- In$_4$YB$_3$N$_8$ in P3m1: MACE-MPA-0 (machine-learned potential) unit cell volume (16 atoms) 198.9 Å³, volume per atom 12.43 Å³
- γ-silicon nitride in Fd$\bar{3}$m: GFN1-xTB (tight binding) unit cell volume (56 atoms) 504.9 Å³, volume per atom 9.016 Å³